Within DFT (r2SCAN), ordered Mg0.5Zn0.5O in P4/mmm, No. 123 (ε_[110] = +0.5%, uniaxial) is found to have a cell length a of 3.006 Å, a c of 4.228 Å, a ρ_calc of 5.289 g/cm³, an average nearest-neighbour interatomic distance of 2.114 Å, a shortest O nearest-neighbour distance of 2.114 Å and a longest O–X distance (X = first-shell neighbor) of 2.132 Å. Within r²SCAN+rVV10, Ba2ZnP2 in Ibam, No. 72 (T = 600 K) is found to have a 50% thermal conductivity accumulation frequency at 100 nm grain size of 42 1/cm and a 90% thermal conductivity accumulation frequency at 100 nm grain size of 110 1/cm. Mg2In2Te5 in P-3m1, No. 164 was studied in hybrid DFT (HSE06), where its calculated band gap equals 1.12 eV. Within GFN1-xTB (tight binding), ordered AlP0.6As0.4 in C2, No. 5 is found to have an average volume per atom of 21.4 Å³/atom. Within DFT (r2SCAN), SrHf2S4 in Cmcm, No. 63 is found to have a mean Sr Bader volume of 17.7 Å³, a mean Hf Bader volume of 13.4 Å³ and a mean S Bader volume of 25.9 Å³. Within r²SCAN with HSE06 band edges, a missing Zn atom in zinc selenite (ZnSeO3) in Pnma, No. 62 (Δμ at the growth limit of lowest defect ΔHf) is found to have a formation energy E_f of the defect with charge +3 for a Fermi level at the top of the valence band of 2.62 eV, a formation energy E_f of the defect with charge +2 for a Fermi level at the top of the valence band of 1.69 eV, a formation energy E_f of the defect with charge +1 for a Fermi level at the top of the valence band of 3.05 eV, a formation energy E_f of the defect with charge 0 for a Fermi level at the top of the valence band of 3.56 eV, a formation energy E_f of the defect with charge -1 for a Fermi level at the top of the valence band of 3.80 eV and a formation energy E_f of the defect with charge -2 for a Fermi level at the top of the valence band of 5.18 eV. Within DFT (r2SCAN), LaTiNi in Pnma, No. 62 is found to have an average volume per atom of 20.6 Å³/atom. Mg on Al's site in monoclinic AlNbO4 in C2/m was studied in r²SCAN with HSE06 band edges, where its N_unpaired (q = +1) equals 0.00, its N_unpaired (q = 0) equals 1 and its N_unpaired (q = -1) equals 0.00. Within DD-PBE0, a neutral Ti vacancy (site 3 of 5) in BaTi5O11 in P21/c (68-atom cell) (remark: doubtful) is found to have a calculated maximum gap around the Fermi energy of 1.889 eV. Within GW (G0W0 from HSE06), Ag2HfSeO6 in Fm-3m, No. 225 (constrained to the Ag2HfTeO6 lattice) is found to have a calculated direct band gap of 2.909 eV. Within DD-RSH-CAM, Cu vacancy in Y3CuGeS7 in P63 is found to have a transition level (1+/1−) above Ev of 0.66 eV and a transition level (1+/1−) below Ec of 2.60 eV. zircon-type lutetium orthovanadate (ε_[110] = +2%, uniaxial) was studied in DFT (r2SCAN), where its frequency of the lowest Γ-point optical mode (negative values denote imaginary frequencies) equals 100.0 1/cm, its mean clamped-ion dielectric constant equals 4.132 and its mean long-wavelength refractive index equals 2.033. Within r²SCAN with HSE06 band edges, the O self-interstitial in yttrium molybdate (Y2Mo3O12) in Pba2, No. 32 is found to have a zero-phonon line (ZPL) for hole capture at q = -2 of 2.86 eV. Within r²SCAN+rVV10 with HSE06 band edges, Pt on Mo's site in 2H-MoS2 in P63/mmc (in the growth that favours it most) is found to have a formation energy (EF = Eg/2) of 3.36 eV. LaPdSn5 in P4/mmm, No. 123 was studied in DFT (r2SCAN), where its colour parameter L* equals 86, its a* value equals 1, its CIELAB yellow-blue coordinate b* equals 3 and its C* value in CIELAB color space equals 3. Ca2Au5Al2 in P4/mmm, No. 123 was studied in DFT (r2SCAN), where its unscreened plasma frequency equals 5.82 eV, its vF,rms equals 8.99 ×10⁵ m/s, its product of resistivity and mean free path equals 13.8 ×10⁻¹⁶ Ω m², its lowest free-carrier plasma energy equals 4.68 eV, its maximum plasma frequency equals 6.32 eV and its resistivity–mean free path product along the best axis equals 12.0 ×10⁻¹⁶ Ω m². RaSn(BO3)2 in R-3, No. 148 was studied in DFT (r2SCAN), where its electron occupation of the 5s subshell per tin atom equals 0.6, its occupied Sn 5s band center relative to the valence band maximum equals -7.38 eV, its electron occupation of the 5p subshell per tin atom equals 1.0, its occupied Sn 5p band center relative to the valence band maximum equals -4.81 eV, its electron occupation of the 2p subshell per boron atom equals 1.0 and its occupied B 2p band center relative to the valence band maximum equals -4.11 eV. CaGaAl2 in Pnma, No. 62 was studied in DFT (r2SCAN), where its Ga quadrupolar coupling magnitude equals 11.3 MHz and its highest nuclear quadrupole resonance frequency of gallium equals 5.72 MHz. Within PBEsol+DMFT at 600 K, SrMn7O12 in Im-3 is found to have a proportion of states on the magnetic ions at the poorer edge of the DMFT band gap, defined as 0 if the gap is absent or set by a broad band of 0.00 % and an average long-lived magnetic moment of the Mn atoms from DMFT of 3.76 μ_B. Within DFT (LDA), Ba3B2Sn3O12 in P-62m, No. 189 (remark: doubtful: it includes the strain energy of another functional's geometry) is found to have a formation energy from the elements of -2.63 eV/atom. Within r²SCAN+rVV10 shifted to the HSE06 gap, Sn3Bi4 in P-43m, No. 215 is found to have a refractive index in the long-wavelength limit of 4.92, an electronic dielectric constant of 24.2, a refractive index at 589 nm of 4.42, a photon energy hν at the 1 per micron onset of direct absorption of 0.46 eV, a calculated offset of the absorption onset above the band gap of 0.21 eV and a photon energy hν at the 10 per micron onset of direct absorption of 1.21 eV. MgZn5Te6 in P-31m, No. 162 was studied in DFT (LDA), where its DOS within ~0.4 eV of EF equals 0.326 states/eV per atom. InGeS3 in C2/m, No. 12 was studied in r²SCAN+rVV10, where its bulk modulus equals 33 GPa. Within a learned potential, harmonic, on a structure that the potential relaxed and DFT didn't, Mg3Zn12GeSe16 in I-43m (element: Ge) is found to have a MLIP-predicted lowest ω_opt(Γ) (< 0 if imaginary) of 43 1/cm, a MLIP highest zone-center phonon frequency without the non-analytical correction of 313 1/cm, a MLIP-predicted frequency of the softest cell-doubling mode (negative for an unstable mode) of 16 1/cm, a largest imaginary phonon frequency from a machine-learning potential (given as negative, 0 if none) of 0 1/cm, a highest phonon frequency from a machine-learned interatomic potential of 324 1/cm and a first moment of the normalised phonon DOS from a machine-learned potential of 161 1/cm.